Calculated properties

## Co1 Ge2 Pd3 Si2 (P4mm)
GGA-PBEsol results
unit-cell volume (8 atoms): 111.5 Å³
volume per atom: 13.94 Å³

## Au5 F1 Ge3 (P-62m)
r2SCAN meta-GGA results
unit-cell volume (9 atoms): 155.4 Å³
volume per atom: 17.27 Å³